Computed values

According to DFT (r2SCAN), NaBr2F8 (No. 97) has a net spin moment of 0.09 μB per atom.
At the r2SCAN+U+rVV10 level, Rb2MnCl4F2 (No. 139) shows a net spin moment of 0.00 μB per atom.
At the DFT (r2SCAN) level, TlLa2TaMo2O12 (No. 2) shows a net spin moment of 0.00 μB per atom.
At the hybrid DFT (HSE06) level, Ga2ZrSn4O13 (No. 10) shows a net spin moment of 0.00 μB per atom.
At the r2SCAN+rVV10 level, Rb2AgYbCl6 (No. 225) shows a net spin moment of 0.00 μB per atom.
At the r2SCAN+rVV10 level, Ba2RhH2 (I4/mmm) (remark: the magnetic order is undecided) shows a net spin moment of 0.15 μB per atom.
At the DFT (PBEsol) level, BaSc6Te8 (P2/m) shows a net spin moment of 0.00 μB per atom.
At the DFT (r2SCAN) level, Ca2AgZnF8 (P-1) shows a net spin moment of 0.08 μB per atom.
At the r2SCAN+rVV10 level, Zr6Ga2C3Bi2 (P-3m1) shows a net spin moment of 0.00 μB per atom.
At the DFT (PBEsol) level, manganese aluminum boride MAB phase (+2% strain along the [100] axis, no transverse cell relaxation) shows a net spin moment of 0.15 μB per atom.
According to DFT (LDA), Ta3Ir4Zn (No. 10) has a net spin moment of 0.00 μB per atom.
According to HSE06+D3, ordered Hg0.5Cd0.5Te (No. 154) has a net spin moment of 0.00 μB per atom.